First-principles data

We ran r2SCAN on a random alloy of V0.125Hf0.875O2 (No. 14) and found that its enthalpy of mixing is 23.3 meV/atom, its ΔH_mix/[x(1 − x)] is 0.639 eV per shared site, its net spin magnetic moment per atom is 0.04 Bohr magnetons per atom, its calculated density is 9.54 g/cm3 and its volume in excess of the Vegard's law prediction is 0.7 %.
When BiCm3O3 (No. 12) is calculated with r2SCAN, the energy above hull (E_hull) is 0.0 meV/atom, the cohesion energy is 5.97 eV per atom, the calculated density is 11.57 g/cm3, the M_tot is 0.00 μB per formula unit and the formation energy per atom including spin-orbit coupling is -2.772 eV per atom.
We ran r2SCAN on CeEuPt2Ge4 (Amm2) and found that its formation energy from the elements is -0.90 eV per atom.
We ran DD-RSH-CAM on N on Ga's site in wurtzite GaN (P63mc) and found that its (+2/+1) charge transition level above the VBM is 1.17 eV, its (+2/+1) charge transition level below the CBM is 2.46 eV, its (+1/0) charge transition level above the VBM is 2.54 eV and its (+1/0) charge transition level below the CBM is 1.09 eV.